Calculated properties

Formula, Space group, Method, Result
YSO5H, P21/c, r2SCAN meta-GGA, dNN(H–O) 0.97 Å; dNN(S–O) 1.46 Å; dNN(Y–O) 2.25 Å
Ba-Cu-Sn compound BaCu4Sn2, I4/mcm, r2SCAN meta-GGA, shortest Cu–Cu distance 2.45 Å; dNN(Cu–Sn) 2.67 Å; dNN(Ba–Cu) 3.36 Å
La-Ni-Al compound La3Ni7Al2, R-3m, r2SCAN meta-GGA, dNN(Ni–Al) 2.42 Å; shortest Ni–Ni distance 2.51 Å; dNN(La–Ni) 3.03 Å; dNN(La–Al) 3.04 Å
C10H6Cl6CuN2, C2/c, r2SCAN+rVV10, dNN(C–H) 1.08 Å; dNN(C–N) 1.34 Å; shortest C–C distance 1.38 Å; dNN(C–Cl) 1.72 Å; dNN(Cu–N) 1.99 Å; dNN(Cu–Cl) 2.23 Å
calcium manganese boride CaMnB4, Pbam, r2SCAN meta-GGA, shortest B–B distance 1.72 Å; dNN(Mn–B) 2.22 Å; dNN(Ca–B) 2.60 Å
Sc-Pt-Al compound Sc6PtAl3, P21/m, r2SCAN meta-GGA, dNN(Sc–Pt) 2.71 Å; dNN(Sc–Al) 2.84 Å
lead mercury zinc fluoride PbHg2ZnF8, P2/m, r2SCAN meta-GGA, dNN(Zn–F) 2.03 Å; dNN(Hg–F) 2.31 Å; dNN(Pb–F) 2.46 Å
SnPdNiLaAs, P4/nmm, r2SCAN meta-GGA, dNN(Ni–As) 2.42 Å; dNN(Ni–Sn) 2.59 Å; dNN(Pd–Sn) 2.68 Å; dNN(La–As) 3.19 Å
RhSrBN, P4/nmm, r2SCAN meta-GGA, dNN(B–N) 1.38 Å; dNN(Rh–B) 2.28 Å; dNN(Sr–N) 2.63 Å
C10H8Cl2CoN2, P-1, r2SCAN+rVV10, dNN(H–C) 1.08 Å; dNN(N–C) 1.34 Å; dNN(N–Co) 2.06 Å; dNN(Co–Cl) 2.27 Å
indium phosphide InP5, Pmc21, r2SCAN+rVV10, shortest P–P distance 2.15 Å; dNN(In–P) 2.82 Å
barium copper arsenide BaCu8As4, I4/m, r2SCAN meta-GGA, dNN(Cu–As) 2.40 Å; dNN(Ba–As) 3.43 Å
thallium europium chloride TlEuCl3, Cmcm, r2SCAN+rVV10, dNN(Eu–Cl) 2.82 Å; dNN(Tl–Cl) 3.14 Å
Ca2IrGa2, C2/c, r2SCAN meta-GGA, dNN(Ir–Ga) 2.50 Å; dNN(Ca–Ga) 3.05 Å
Sc-Co-Ni compound Sc3Co7Ni2, R-3m, r2SCAN meta-GGA, shortest Co–Co distance 2.38 Å; dNN(Co–Ni) 2.42 Å; dNN(Sc–Co) 2.76 Å; dNN(Sc–Ni) 2.76 Å
ScHf2Ni9, R-3m, r2SCAN meta-GGA, shortest Ni–Ni distance 2.36 Å; dNN(Hf–Ni) 2.70 Å; dNN(Sc–Ni) 2.76 Å
lanthanum praseodymium nitride La4PrN5, Immm, r2SCAN meta-GGA, dNN(Pr–N) 2.63 Å; dNN(La–N) 2.64 Å
Ba-Mg-Ag-Bi compound Ba2Mg3AgBi4, P-4m2, r2SCAN+rVV10, dNN(Mg–Bi) 2.85 Å; dNN(Ag–Bi) 2.99 Å; dNN(Ba–Bi) 3.81 Å
C16H18ClN3O2, P-1, r2SCAN+rVV10, dNN(H–Cl) 2.10 Å
GeTe, P3m1, r2SCAN+rVV10, dNN(Ge–Te) 2.75 Å
Y7Ni2Se2, Imm2, r2SCAN meta-GGA, dNN(Y–Ni) 2.77 Å; dNN(Y–Se) 2.99 Å
Tl2ReCl4F2, C2/m, r2SCAN+rVV10, dNN(Re–F) 1.96 Å; dNN(Re–Cl) 2.36 Å; dNN(Tl–F) 2.78 Å
SrLaIr2Ga2, P-3m1, r2SCAN meta-GGA, dNN(Ir–Ga) 2.48 Å; dNN(La–Ir) 3.16 Å; dNN(Sr–Ga) 3.32 Å
CaSiP2, C2/c, r2SCAN meta-GGA, dNN(Si–P) 2.22 Å; dNN(Ca–P) 2.88 Å
Ba-Ag-Au-In compound BaAg2AuIn, Imm2, r2SCAN meta-GGA, dNN(Ag–Au) 2.78 Å; shortest Ag–Ag distance 2.81 Å; dNN(Au–In) 2.84 Å; dNN(Ba–Au) 3.46 Å
SnScCuTeSe2, Cmcm, r2SCAN meta-GGA, dNN(Cu–Se) 2.42 Å; dNN(Cu–Te) 2.62 Å; dNN(Sc–Se) 2.75 Å; dNN(Sn–Se) 3.04 Å
rubidium cadmium neptunium sulfide Rb2CdNp3S8, Cm, r2SCAN+rVV10, dNN(Cd–S) 2.59 Å; dNN(Np–S) 2.66 Å; dNN(Rb–S) 3.15 Å
La-Y-Mg compound LaYMg, I4mm, r2SCAN meta-GGA, dNN(Y–Mg) 3.31 Å; dNN(La–Mg) 3.48 Å
cobalt nickel arsenide Co3NiAs12, R-3, r2SCAN meta-GGA, dNN(Co–As) 2.33 Å; dNN(Ni–As) 2.37 Å
CeZr2GeO8, I-42m, r2SCAN meta-GGA, dNN(Ge–O) 1.78 Å; dNN(Zr–O) 2.05 Å; dNN(Ce–O) 2.33 Å
Hf-Ni-Pd compound HfNiPd2, P4/mmm, r2SCAN meta-GGA, dNN(Hf–Ni) 2.75 Å; shortest Pd–Pd distance 2.75 Å
NiRhF6, P312, r2SCAN+U, dNN(Rh–F) 1.92 Å; dNN(Ni–F) 2.00 Å